Calculated properties

Au2AgCa2 in Immm, No. 71 by r2SCAN -> Au–Au nearest-neighbor distance 2.80 Å, Ag–Au nearest-neighbor distance 2.85 Å, Ca–Au nearest-neighbor distance 3.07 Å
VSeS in R-3m, No. 166 by r2SCAN+rVV10 -> V–S nearest-neighbor distance 2.34 Å, V–Se nearest-neighbor distance 2.51 Å
Ga2TlKBr8 in R-3, No. 148 by r2SCAN+rVV10 -> Ga–Br nearest-neighbor distance 2.32 Å, K–Br nearest-neighbor distance 3.30 Å, Tl–Br nearest-neighbor distance 3.57 Å
ordered Zr0.8Ti0.2Rh in P4/mmm, No. 123 by r2SCAN -> Ti–Rh nearest-neighbor distance 2.66 Å, Zr–Rh nearest-neighbor distance 2.81 Å
C14H13ClCuN2O6 in P-1, No. 2 by r2SCAN+rVV10 -> H–O nearest-neighbor distance 0.99 Å, H–C nearest-neighbor distance 1.08 Å, C–O nearest-neighbor distance 1.22 Å, N–C nearest-neighbor distance 1.34 Å, C–C nearest-neighbor distance 1.38 Å, N–Cu nearest-neighbor distance 1.96 Å
Ba3Te3O8Br2 in Pnma, No. 62 by r2SCAN -> Te–O nearest-neighbor distance 1.84 Å, Ba–O nearest-neighbor distance 2.67 Å, Te–Br nearest-neighbor distance 3.32 Å, Ba–Br nearest-neighbor distance 3.38 Å
Pd9FeCr2 in P4/mmm, No. 123 by r2SCAN -> Fe–Pd nearest-neighbor distance 2.71 Å, Pd–Pd nearest-neighbor distance 2.71 Å, Cr–Pd nearest-neighbor distance 2.75 Å
N2H8S2O5 in Pnma, No. 62 by r2SCAN+rVV10 -> N–H nearest-neighbor distance 1.02 Å, S–O nearest-neighbor distance 1.47 Å
ZnBeSi2P4 in I-4, No. 82 by r2SCAN -> Be–P nearest-neighbor distance 2.20 Å, Si–P nearest-neighbor distance 2.25 Å, Zn–P nearest-neighbor distance 2.34 Å
Ag8Cu in I4/mmm, No. 139 by r2SCAN -> Cu–Ag nearest-neighbor distance 2.67 Å, Ag–Ag nearest-neighbor distance 2.90 Å
InMg2Si in P2_1/m, No. 11 by r2SCAN -> In–Si nearest-neighbor distance 2.78 Å, Mg–Si nearest-neighbor distance 2.78 Å
BaTaF7 in P21/c by r2SCAN -> Ta–F nearest-neighbor distance 1.89 Å, Ba–F nearest-neighbor distance 2.58 Å
SrAg2ZnGa in Imm2 by r2SCAN -> Ag–Zn nearest-neighbor distance 2.58 Å, Zn–Ga nearest-neighbor distance 2.61 Å, Sr–Ag nearest-neighbor distance 3.40 Å
C9H6FNO2 in P2_1/c, No. 14 by r2SCAN+rVV10 -> H–O nearest-neighbor distance 1.01 Å, H–N nearest-neighbor distance 1.02 Å, C–H nearest-neighbor distance 1.08 Å, C–O nearest-neighbor distance 1.25 Å, C–N nearest-neighbor distance 1.34 Å, C–F nearest-neighbor distance 1.35 Å
Pd3Y2Ca2 in R-3m, No. 166 by r2SCAN -> Y–Pd nearest-neighbor distance 2.91 Å, Ca–Pd nearest-neighbor distance 3.10 Å
InAuTe2 in P-4m2, No. 115 by r2SCAN+rVV10 -> Au–Te nearest-neighbor distance 2.72 Å, In–Te nearest-neighbor distance 2.83 Å